Computed values

monoclinic Mg$_{2}$Ge$_{2}$As$_{3}$P in #5 (at T = 600 K) was studied in DFT-r2SCAN, where its frequency at 50% cumulative lattice thermal conductivity for 100 nm grains equals 60 cm^-1 and its frequency at 90% cumulative lattice thermal conductivity for 100 nm grains equals 133 cm^-1.
Within DFT-r2SCAN, SrPt2SbAs in P4/nmm is found to have a calculated energy band gap of 0.00 eV.
Within DFT-r2SCAN, orthorhombic Yb$_{4}$Ni$_{2}$C$_{5}$ in #25 is found to have an average QTAIM charge of Yb of 1.60 e, an average QTAIM charge of Ni of -0.19 e and an average QTAIM charge of C of -1.20 e.
hexagonal LaHfB$_{4}$ in #191 was studied in DFT-r2SCAN, where its elastic stiffness constant C$_{11}$ equals 419 GPa, its elastic stiffness constant C$_{12}$ equals 50.0 GPa, its elastic stiffness constant C$_{13}$ equals 71.6 GPa, its elastic stiffness constant C$_{33}$ equals 395 GPa and its elastic stiffness constant C$_{44}$ equals 174 GPa.
pyrite-type rhodium dioxide was studied in DFT-HSE06, where its magnitude of the largest Rh magnetic moment within atomic spheres equals 0.38 μB and its magnitude of the largest O magnetic moment within atomic spheres equals 0.27 μB.
Within DFT-r2SCAN, orthorhombic LaYCo$_{2}$Si$_{4}$ in #38 is found to have an average QTAIM charge of La of 1.46 e, an average QTAIM charge of Y of 1.71 e, an average QTAIM charge of Co of -0.84 e and an average QTAIM charge of Si of -0.37 e.
Within a learned potential, amorphous Se-Sb-S-Si-Ge (22 at.% Sb, 20.1 at.% S, 13 at.% Si and 12 at.% Ge, balance Se) is found to have a ρ of 3.993 g cm⁻³, a number density of 33.602 atoms/nm³ and an average coordination of 2.784.
Within DFT-r2SCAN, trigonal Ti$_{2}$Rh$_{3}$Zn in #164 is found to have an electronic DOS at the Fermi energy of 0.84 per eV per atom.